Simulation summary

TlBi3O4Cl2 (space group Amm2, #38) / HSE06 / theoretical energy gap: 2.40 eV
SmPtGe (space group Pnma) / r2SCAN / free-carrier plasma energy without interband screening: 3.84 eV / smallest principal value of unscreened ħω_p: 3.36 eV / lowest plasmon energy: 15.28 eV / opaque-surface solar absorptance α_sol: 50 % / visible light transmittance of a 10 nm film: 35 % / hyperbolic window width: 0.00 eV
MnFe4IrGa2 (space group Pmm2, #25) / r2SCAN / E_form: -0.15 eV/atom
TlNpI6 (space group C2/m, #12) / r2SCAN+rVV10 / me*[100]: 2.1 m_e / electron effective mass along the b axis: 3.5 m_e / electron effective mass perpendicular to the ab plane: 31 m_e
Ba3V2Se8 (space group R-3m, #166) / r2SCAN + spin-orbit coupling (remark: The undoped crystal's own electrons and holes change the coefficient by 10 μV/K or more up to 10¹⁸ per cm³ at 900 K, and the second set's often at heavier doping and lower temperature too. Those values hang on the gap, and on giving electrons and holes the same relaxation time. r2SCAN usually makes a gap too narrow. HSE06 gives these bands a gap of 1.50 eV) / intrinsic conductivity per unit relaxation time (σ/τ) at T = 600 K: 0.0013 ×10¹⁸ per Ω m s / intrinsic conductivity per unit relaxation time (σ/τ) at T = 900 K: 0.043 ×10¹⁸ per Ω m s
Mo6Co7 (space group R-3m, #166) / r2SCAN / DOS(EF): 0.85 per eV per atom
HfCoZn3 (space group P21/m, #11) / r2SCAN / worst-axis resistivity scaling figure of merit ρ0 × λ: 26.2 ×10⁻¹⁶ Ω m²
Ba2CuPuO6 (space group I4/m, #87) / r2SCAN / distance to the convex hull: 5 meV/atom / cohesive energy (E_coh): 5.41 eV/atom / crystal density: 7.76 g/cc / SOC-corrected formation energy: -2.638 eV/atom
AgIn5S8 (space group F-43m) / r2SCAN / ⟨q_Bader⟩(Ag): 0.45 e / ⟨q_Bader⟩(In): 1.44 e / ⟨q_Bader⟩(S): -0.96 e
Ag6ZnSn2(110) surface (space group Immm, #71), 11.4-Å-thick slab / HSE06 / D(E) averaged from about 0.2 eV below to about 0.2 eV above EF: 0.311 states/eV per atom
YBO3 (space group Cmcm, #63) / r2SCAN / mean phonon frequency ⟨ω⟩ for Y atoms: 190 cm^-1 / mean phonon frequency ⟨ω⟩ for B atoms: 830 cm^-1 / mean phonon frequency ⟨ω⟩ for O atoms: 516 cm^-1
BaAg(SeO3)2 (space group C2/c, #15) / r2SCAN / elastic stiffness C11: 29.1 GPa / elastic stiffness C12: 26.2 GPa / elastic stiffness C13: 21.6 GPa / elastic stiffness C22: 107 GPa / elastic stiffness C23: 59.1 GPa / elastic stiffness C33: 85.9 GPa
NbVO4 (space group P-421m) / r2SCAN+U / largest local moment: 1.52 Bohr magnetons / spontaneous magnetization: 0.00 T / energy gain of the FM state over the most stable alternative spin configuration: -2 meV per magnetic atom
CuHg2AlS4 (space group I-4, #82) / r2SCAN + spin-orbit coupling (remark: The undoped crystal's own electrons and holes change the coefficient by 10 μV/K or more up to 10¹⁹ per cm³ at 600 K and up to 10²⁰ at 900 K, and the second set's often at heavier doping and lower temperature too. Those values, of which some even have their sign reversed, hang on the gap, and on giving electrons and holes the same relaxation time. r2SCAN usually makes a gap too narrow. HSE06 gives these bands a gap of 1.33 eV) / a-axis electrical conductivity per relaxation time σ/τ of the undoped material at room temperature: 0.00020 ×10¹⁸ per Ω m s / a-axis electrical conductivity per relaxation time σ/τ of the undoped material at 600 K: 0.065 ×10¹⁸ per Ω m s / a-axis electrical conductivity per relaxation time σ/τ of the undoped material at 900 K: 0.56 ×10¹⁸ per Ω m s / conductivity-to-relaxation-time ratio (undoped, c direction, 300 K): 0.00016 ×10¹⁸ per Ω m s / conductivity-to-relaxation-time ratio (undoped, c direction, 600 K): 0.053 ×10¹⁸ per Ω m s / conductivity-to-relaxation-time ratio (undoped, c direction, 900 K): 0.45 ×10¹⁸ per Ω m s
MnInTaO6 (space group P42nm, #102) / r2SCAN+U / AFM ordering temperature (TN): 24 K / magnetic transition temperature (MFA): 31 K / Curie–Weiss θ: 8.8 K / magnon bandwidth: 7.4 meV / highest magnon speed: 1.5 km/s
rhodochrosite (MnCO3) (space group R-3c) / HSE06 / theoretical smallest valence-to-conduction band separation at the same k-point: 5.59 eV
C50H48N6Se2 (space group P-1, #2) / mBEEF / effective mass of electrons: 2.60 m_e
NbRuWTe6 (space group P-1, #2) / r2SCAN+rVV10 / volume per atom: 26.3 Å³ per atom
Ag2S2O7 (space group P-1), (001) surface, ending in O over Ag / r2SCAN / surface formation energy: 0.27 J m⁻²
Ra2RhNbO6 (space group Fm-3m, #225) / r2SCAN / theoretical energy gap: 1.23 eV
Ta2B contact on AlGaN2 (000-1) / r2SCAN / interfacial energy γ: 1.56 J m⁻²
PuSn2F8 (space group C2/m, #12) / r2SCAN+rVV10 / magnetic moment at the Pu site: 3.58 Bohr magnetons
Mg3Pd3Au2 (space group Pmmm, #47) / r2SCAN / lightness (L*): 83 / CIELAB red-green coordinate a*: 2 / CIELAB b* (+ yellow, − blue): 4 / C*: 5
Cu2MgSiS4(001) surface (space group I-42m, #121) / r2SCAN / surface ionization energy: 5.10 eV
CuAu-ordered GaSb0.5As0.5 / r2SCAN + spin-orbit coupling (remark: The undoped crystal's own electrons and holes change the coefficient by 10 μV/K or more up to 10¹⁹ per cm³ at 600 K and up to 10¹⁹ at 900 K, and the second set's often at heavier doping and lower temperature too. Those values, of which some even have their sign reversed, hang on the gap, and on giving electrons and holes the same relaxation time. r2SCAN usually makes a gap too narrow. HSE06 gives these bands a gap of 0.47 eV) / intrinsic a-axis thermopower at room temperature: -212 uV/K / intrinsic a-axis thermopower at 600 K: -149 uV/K / intrinsic a-axis thermopower at 900 K: -116 uV/K / thermoelectric power of the undoped crystal parallel to the c axis at room temperature: -234 uV/K / thermoelectric power of the undoped crystal parallel to the c axis at 600 K: -152 uV/K / thermoelectric power of the undoped crystal parallel to the c axis at 900 K: -110 uV/K
YWO4Br (space group P-1, #2) / r2SCAN shifted to the HSE06 gap / long-wavelength refractive index: 1.95 / high-frequency dielectric constant: 3.79 / 589 nm refractive index: 1.99 / birefringence Δn at long wavelengths: 0.102 / double refraction for 589 nm light: 0.112 / Vd: 31
MgV3(P2O7)2 (space group P21/c) / r2SCAN+U / ⟨q_Bader⟩(Mg): 1.81 e / ⟨q_Bader⟩(V): 1.58 e / ⟨q_Bader⟩(P): 3.88 e / ⟨q_Bader⟩(O): -1.58 e
Zr3Pt4 (space group R-3, #148) / r2SCAN / ħω_p: 2.67 eV / root-mean-square Fermi velocity: 3.20 ×10⁵ m/s / ρ·λ: 23.5 ×10⁻¹⁶ Ω m² / ωp,min: 2.42 eV / maximum Drude plasma frequency: 3.12 eV / ρλ product along the best axis: 17.9 ×10⁻¹⁶ Ω m²
Sc6ZnTe2 (space group P-62m), gap: HSE06, wavelength: 248, period: 100, width: 30, height: 150 / r2SCAN, with independent particles / optical constant n of the film at a wavelength of 248 nm: 2.28 / film extinction coefficient at 248 nm: 1.67
Ru7B3 (10-10)/GeSe (100) junction / r2SCAN+rVV10 / minimum interfacial distance: 2.37 Å / interface dipole potential step ΔV: 0.72 eV
Ti3O3N2 (space group Cmcm), N on O's site, site 4c at 0 0.75 0.25 / HSE06 / trap level Et − Ev (-/3+): 0.58 eV / trap depth Ec − Et (-/3+): 2.15 eV
Pd6AuZn3 (space group P21/m, #11) / r2SCAN / ⟨q_Bader⟩(Pd): -0.23 e / ⟨q_Bader⟩(Au): -0.16 e / ⟨q_Bader⟩(Zn): 0.52 e